Computed values

Task: estimate the r²SCAN result for LaScO2Te (Cmcm).
Answer: mean Bader atomic volume of lanthanum 19.4 Å3, mean Bader atomic volume of scandium 10.6 Å3, mean Bader atomic volume of oxygen 13.4 Å3 and mean Bader atomic volume of tellurium 41.9 Å3

Task: estimate the r²SCAN result for MgGaF5 (P212121) (at 600 K).
Answer: a-axis κph within one 100 nm crystallite 2.3 W/m-K, lattice thermal conductivity along the b axis within a single 100 nm grain 2.4 W/m-K and intragrain lattice thermal conductivity along c for a grain size of 100 nm 1.6 W/m-K

Task: estimate the PET-OMAD-S (machine-learned potential) result for Ge_In (site 2 of 2) in La9In3O2 (P-3m1) (1 in 6).
Answer: ΔE_sub -0.33 eV

Task: estimate the PBEsol result for Fe5GaSn2 (I4/mmm) (remark: without LO-TO splitting).
Answer: highest-frequency Γ mode without LO–TO splitting 293 cm^-1

Q: What does r²SCAN give for a ScPd(211) slab (Pm-3m)?
A: The γ_surf is 1.45 J/m^2.

Task: estimate the r²SCAN result for Y2AlSi2 (Immm).
Answer: minimum anti-site pair energy 1.18 eV

Task: estimate the r²SCAN result for AgInF6 (R-3).
Answer: modulus of rigidity 22.2 GPa, E-modulus 54.0 GPa, Poisson ratio 0.22, mass density 5.03 g/cm3, bulk modulus of elasticity 28.4 GPa and AU 3.8

Q: What does r²SCAN give for the Si_Hf–Si_Hf center in ordered Hf0.5Zr0.5O2 (Pc) (an ordered alloy)?
A: The pair binding energy for Si_Hf^{0} + Si_Hf^{+} ⇌ (Si_Hf–Si_Hf)^{+} (isolated defects minus complex) is 1.14 eV and the pair binding energy for Si_Hf^{0} + Si_Hf^{0} ⇌ (Si_Hf–Si_Hf)^{0} (isolated defects minus complex) is 0.98 eV.

Q: What does r²SCAN give for Re_Mo (next to 8 W) in TaW3Mo4 (Pmmm) (1 in 16)?
A: The unit-cell parameter a is 3.169 Å, the b-axis length is 4.487 Å, the lattice parameter c is 8.970 Å, the avg. dopant–NN distance (8 neighbors) is 2.740 Å and the volume change per atom is -0.151 %.

Q: What does phonons alone in PBEsol, with the spins held in order, at 300 K give for D019 Fe3Sn (P63/mmc)?
A: The resistivity due to electron-phonon scattering at room temperature is 21.07 μΩ-cm and the phonon-limited electron MFP at room temperature is 7.7 nm.

Task: estimate the HSE06 result for Re_Ga in a-O-In-Ga-Zn (14.3 at.% In, 14.3 at.% Ga and 14.3 at.% Zn, balance O) (remark: this method failed its lab check; a learned potential made the glass; often metastable).
Answer: std. dev. of the +1/0 charge transition level (above VBM, over sites) 0.20 eV

Q: What does r²SCAN give for MgLaYAl (F-43m)?
A: The frequency of the lowest Γ-point optical mode (negative values denote imaginary frequencies) is 139.9 cm^-1.